compound; symmetry; theory; result
H2 Se1 Si1; Cm; r²SCAN+rVV10; "unit cell volume 161.8 Å³; number of formula units Z 2; volume per atom 20.23 Å³"
Ge2 Ni2 Y1; P4/nmm; MACE-MPA-0 (machine-learned potential); "unit cell volume 161.7 Å³; number of atoms in the cell 10; volume per atom 16.17 Å³"